Computed values

compound, space group, system, theory, remark, result
CuGaTe2(110)/Si2CN4(100) heterointerface, -, -, r2SCAN+rVV10 with HSE06 band edges, -, valence offset (film less substrate) 2.01 eV; conduction offset (film less substrate) -2.56 eV
RbMg(SO4)2, "P-3, #147", -, r2SCAN, -, volume 14.8 Å³ per atom
RhIr2Pd, "R-3m, #166", -, r2SCAN, -, plasma frequency 7.52 eV; rms Fermi velocity 5.08 ×10⁵ m/s; resistivity times mean free path 5.04 ×10⁻¹⁶ Ω m²; lowest plasma frequency 6.78 eV; highest plasma frequency 7.86 eV; resistivity times mean free path along best axis 4.64 ×10⁻¹⁶ Ω m²
SrAl2Se4, Cccm, Tb on Sr's site, r2SCAN+rVV10 with HSE06 band edges, 4f levels left out, transition level above valence band (+1/0) 3.18 eV; transition level below conduction band (+1/0) 0.92 eV; transition level above valence band (0/-1) 3.83 eV; transition level below conduction band (0/-1) 0.27 eV; transition level above valence band (-1/-2) 4.08 eV; transition level below conduction band (-1/-2) 0.02 eV